With hybrid DFT (HSE06), we obtain for TiGeO4 (space group I-4m2) (remark: doubtful: it includes the strain energy of another functional's geometry) an enthalpy of formation of -2.45 eV atom⁻¹.